{"compound": "TaW3", "space_group": "Immm", "system": "interstitial Fe atom (Fe_i)", "method": "r²SCAN", "ΔV on adding one Fe atom [Å3]": 19.1, "M_tot(host cell + one Fe atom) − M_tot(host cell) [Bohr magnetons]": 0.00}